According to DFT-r2SCAN, Cd<sub>3</sub>MgZn<sub>2</sub>O<sub>6</sub> (cadmium magnesium zinc oxide) (P31m) has a volume of the unit cell of 167.3 Å³ and a number of atoms in the cell of 12.

At the DFT-r2SCAN level, La<sub>5</sub>Li<sub>5</sub>N<sub>12</sub>Si<sub>4</sub> (P-4b2) shows a volume of the unit cell of 681.2 Å³ and a number of atoms in the cell of 52.

At the MS2 level, SSeSn<sub>3</sub>Te (P3m1) shows a volume of the unit cell (Z = 1) of 162.0 Å³ and a volume per atom of 27.00 Å³.

At the DFT-PBEsol level, intermetallic YZnSn<sub>2</sub> (P4/nmm) shows a volume of the unit cell of 179.2 Å³, a number of formula units Z of 2 and a volume per atom of 22.40 Å³.

At the DFT-PBE level, intermetallic Cs<sub>2</sub>SrAuBi (P4/nmm) shows a volume of the unit cell (10 atoms) of 483.0 Å³.

According to r2SCAN+rVV10, Cs<sub>2</sub>MgCd<sub>2</sub>Te<sub>4</sub> (cesium magnesium cadmium telluride) (Pnma) has a volume of the unit cell of 1372 Å³ and a number of atoms in the cell of 36.

At the DFT-HSE06 level, RhCo2Ni2Al5 (P4/mmm) shows a volume of the unit cell (10 atoms) of 117.9 Å³ and a volume per atom of 11.79 Å³.

At the PET-OMat-S (machine-learned potential) level, intermetallic PtAg<sub>5</sub> (P-6m2) shows a volume of the unit cell (6 atoms) of 103.5 Å³.